Task: estimate the r2SCAN result for Rb2SrV4O12 (P4/nbm).
Answer: magnitude of the Sr quadrupole coupling constant 1.65 MHz, highest Sr NQR frequency 0.274 MHz, Vzz at the V nucleus -4.42 ×10²¹ V/m², asymmetry parameter η of the V EFG tensor 0.41, magnitude of the V quadrupole coupling constant 5.56 MHz and highest V NQR frequency 1.17 MHz

Q: What does r2SCAN give for a neutral vacant selenium site (Va_{Se}) in trigonal Tl4Au6Se5 (P31m, trigonal)?
A: The net moment change per monovacancy (ΔM_vac) is 0.00 Bohr magnetons.

Task: estimate the r2SCAN with HSE06 band edges result for a silicon atom occupying a nitrogen lattice site (Si_{N}) in rhombohedral Al2(CN2)3 (R-3c, rhombohedral) (Δμ from equilibrium with the host's decomposition products) (remark: further charges may be stable).
Answer: defect formation energy at the valence band maximum (q = +3) 1.89 eV, defect formation energy at the valence band maximum (q = +2) 4.37 eV, defect formation energy at the valence band maximum (q = +1) 6.50 eV, defect formation energy at the valence band maximum (q = 0) 8.92 eV and defect formation energy at the valence band maximum (q = -1) 12.05 eV

Q: What does r2SCAN+rVV10 give for monoclinic ZnHCl (P21/c, monoclinic)?
A: The E_exfol is 13.4 meV/Å², the exfoliation energy per atom is 38 meV per atom, the single-layer ionisation potential is 7.62 eV and the χ (monolayer) is 3.07 eV.